Simulation summary

Ge2HfO6 [C2/c] by r²SCAN => energy above hull 63 meV/atom, cohesive energy 5.89 eV/atom, density 5.53 g/cm³, formation energy with spin-orbit coupling -2.427 eV/atom
AcCl6KRb2 [P21/c] by r2SCAN+rVV10 => energy above hull 60 meV/atom, cohesive energy 3.95 eV/atom, density 3.12 g/cm³, formation energy with spin-orbit coupling -2.522 eV/atom